Computed values

delafossite CuCoO2 (space group R-3m) was studied in r2SCAN meta-GGA, where its cell volume (hexagonal axes) equals 117.8 Å³ and its number of formula units Z equals 3.

Within r2SCAN meta-GGA, Mg6 O8 Ti1 (space group Fm3̄m, #225) is found to have a volume of the unit cell (60 atoms) of 598.2 Å³.

K4V7SbO20 (space group Pc) was studied in r²SCAN+U, where its unit cell volume (Z = 2) equals 965.8 Å³.

orthorhombic MgSiN2 (space group Pna21) was studied in r²SCAN+D3(BJ), where its cell volume (Z = 4) equals 167.7 Å³.